We ran PBEsol on tetragonal HfCoNiSi2 (I-4m2, no. 119) and found that its unit cell volume (10 atoms) is 131.0 Å³. We ran r2SCAN+rVV10 on rhombohedral DyLuS3 (R32, no. 155) and found that its unit cell volume (hexagonal axes, Z = 6) is 729.0 Å³ and its volume per atom is 24.30 Å³.